DFT results

SrHSBr (P6₃mc) by hybrid DFT (HSE06) → length of lattice vector a 4.663 Å, c 12.78 Å, mass density 2.769 g/cc, average nearest-neighbour interatomic distance 2.198 Å
Mg₃CdTe₈ (R3̄) by HSEsol → net magnetization 0.0 μB per atom
Mg₂Ni₃Ir (R3̄m) by DFT (r2SCAN) → L* (CIELAB colour) 84, colour parameter a* 0.00, b* coordinate in CIELAB colour space 3, CIELAB chroma C* 3
GaAlSb₂ (I4̄2d), temp. 300 K by r2SCAN+rVV10 → lattice component of thermal conductivity (κl) 42 W/mK, isotope-pure lattice thermal conductivity (LTC) 43 W/mK, lattice thermal conductivity κL for 100 nm grains 8.1 W/mK, lattice component of thermal diffusivity 31 mm²/s, volumetric heat capacity at constant volume 1.34 MJ/(m³ K), mode-heat-capacity-weighted average anharmonic linewidth as a percentage of frequency 0.43
CsTbS₂ (P6₃/mmc) by r2SCAN+rVV10 (remark: 4f levels left out) → hull distance 0.0 meV per atom, mass density 5.14 g/cc
TiTaNbW (F-43m) by DFT (r2SCAN) → partial DOS of Ti 3d states at EF per eV and Ti atom 1.30, partial DOS of Ta 5d states at EF per eV and Ta atom 0.84, partial DOS of Nb 4d states at EF per eV and Nb atom 0.86, partial DOS of W 5d states at EF per eV and W atom 0.61
Rb₃Pt₂O₆ (R3̄) by DFT (r2SCAN) → transport spin polarization Pt -100 %
metavariscite-type InPO₄·2H₂O by DFT (r2SCAN) → heat of formation -1.7 eV/atom
Ca₃Ag₈ (C2/m) by DFT (r2SCAN) → 4d orbital population per Ag atom (occupied states) 9.9, occupied Ag 4d band center relative to the Fermi level -4.92 eV
orthorhombic ZrMo₂O₈ by DFT (r2SCAN) (remark: signs depend on the cell's orientation) → electro-optic coefficient r23 3.26 pm/V, electro-optic coefficient r33 1.89 pm/V, electro-optic coefficient r42 1.53 pm/V, electro-optic coefficient r13 0.76 pm/V, electro-optic coefficient r51 0.15 pm/V
Rb₂CuTaSe₄ (Fddd), Co-for-Ta substitution by r2SCAN+rVV10 with HSE06 band edges (remark: further charges may be stable) → ZPL energy for hole capture by the -2 charge state 2.31 eV, lattice relaxation energy for hole capture by the -2 charge state 0.23 eV, ⟨ħω⟩ (h⁺ capture, initial q = -2) 20 meV, lower-bound Huang-Rhys factor for capture of a hole by the defect with charge -2 11.8, classical hole capture barrier from the configuration coordinate diagram (initial charge -2) 4.68 eV, luminescence band maximum for radiative capture of a hole by the defect with charge -2 2.08 eV
α-MnSe (Fm3̄m) by r2SCAN and HSE06 → ωLO,max 232 1/cm
Li₂AuH₅ (I4mm) by DFT (PBEsol) (remark: doubtful: two programs disagree under PBEsol) → minimum optical phonon frequency ω_min at the Γ point (imaginary modes negative) 73.60 1/cm
SrCaCl₂F₂ (P4/nmm) by DFT (r2SCAN) → energy separation ΔE to the next valence band 0.00 eV
TmCo₃B₂ (P6/mmm) by DFT (r2SCAN) → elastic stiffness C11 415 GPa, elastic stiffness C12 102 GPa, elastic stiffness C13 143 GPa, elastic stiffness C33 357 GPa, elastic stiffness C44 151 GPa
EuMnTeO₆ (P312) by r2SCAN+U → magnitude of the Eu spin magnetic moment with spin-orbit coupling 6.20 Bohr magnetons, magnitude of the Mn spin magnetic moment with spin-orbit coupling 3.19 Bohr magnetons, spin contribution to the total magnetic moment with SOC 9.98 μB per formula unit